Formula  Symmetry  Functional  Result
AgCuO<sub>2</sub>  #12  r²SCAN  volume of the unit cell (Z = 2) 96.07 Å³; volume per atom 12.01 Å³
Ta<sub>5</sub>W  #164  r²SCAN  volume of the unit cell 105.7 Å³; number of atoms in the cell 6
Li2Ti4C5  P-3m1  PBEsol  volume of the unit cell 108.2 Å³; number of formula units Z 1
Mo<sub>2</sub>IrNiSi<sub>2</sub>  #216  r²SCAN  volume of the unit cell (Z = 16) 1478 Å³; volume per atom 15.39 Å³
PbSWO<sub>6</sub>  #143  HSE06  volume of the unit cell 136.7 Å³; number of formula units Z 1
scandium tantalate  #115  r²SCAN  volume of the unit cell (Z = 1) 63.42 Å³
WNi<sub>9</sub>Ga<sub>2</sub>  #123  r²SCAN  volume of the unit cell (Z = 1) 134.8 Å³
Na<sub>3</sub>MoO<sub>3</sub>F<sub>3</sub>  #146  HSE06  volume of the unit cell (hexagonal axes, 30 atoms) 403.1 Å³; volume per atom 13.44 Å³